Computed values

Q: What does r2SCAN meta-GGA give for Fe–Cr–P amorphous alloy (77 at.% Fe, 5 at.% Cr and 18 at.% P) (remark: a learned potential made the glass)?
A: The harmonic heat capacity (100 K) is 0.252 J/(g K), the harmonic heat capacity (150 K) is 0.346 J/(g K), the harmonic heat capacity (200 K) is 0.396 J/(g K), the harmonic heat capacity (250 K) is 0.425 J/(g K), the harmonic heat capacity (300 K) is 0.442 J/(g K) and the harmonic heat capacity (400 K) is 0.461 J/(g K).

Q: What does r2SCAN+rVV10 give for a-Ga–Sb–Se (28 at.% Ga, 12 at.% Sb and 60 at.% Se) (remark: a learned potential made the glass)?
A: The harmonic heat capacity (500 K) is 0.300 J/(g K) and the harmonic heat capacity (600 K) is 0.302 J/(g K).

Q: What does r2SCAN+rVV10 give for a-As–Se–S (9 at.% As, 6 at.% Se and 85 at.% S) (remark: a learned potential made the glass)?
A: The harmonic heat capacity (100 K) is 0.348 J/(g K), the harmonic heat capacity (150 K) is 0.442 J/(g K), the harmonic heat capacity (200 K) is 0.504 J/(g K), the harmonic heat capacity (250 K) is 0.543 J/(g K), the harmonic heat capacity (300 K) is 0.569 J/(g K) and the harmonic heat capacity (400 K) is 0.599 J/(g K).

Q: What does r2SCAN+rVV10 give for a-Ge–Sb–Se (20 at.% Ge, 12 at.% Sb and 68 at.% Se) (remark: a learned potential made the glass)?
A: The harmonic heat capacity (100 K) is 0.210 J/(g K), the harmonic heat capacity (150 K) is 0.249 J/(g K), the harmonic heat capacity (200 K) is 0.269 J/(g K), the harmonic heat capacity (250 K) is 0.279 J/(g K), the harmonic heat capacity (300 K) is 0.286 J/(g K) and the harmonic heat capacity (400 K) is 0.292 J/(g K).